Calculated properties

At the r2SCAN+U and HSE06 level, F7InNa2Ni (#62) shows a frequency of the most intense IR-active phonon of 427 cm-1, an IR intensity of the most intense mode of 207 km/mol, a sum of infrared (IR) band intensities of 2058 km/mol and a max. polar LO freq. of 551 cm-1. At the G0W0@r2SCAN level, CaSn4Te5 (#139) (against: InP) shows a calculated G0W0 band gap of 0.63 eV. According to DFT (r2SCAN), NdGa3(BO3)4 (R32) (at 600 K) has a median MFP of heat-carrying phonons of 5.0 nm, a median velocity of the phonons responsible for heat conduction of 2.7 km/s and a median phonon scattering time for heat-carrying modes of 1.7 ps. According to DFT (PBEsol), CaCuLaPd (#216) has a bulk modulus of 64 GPa.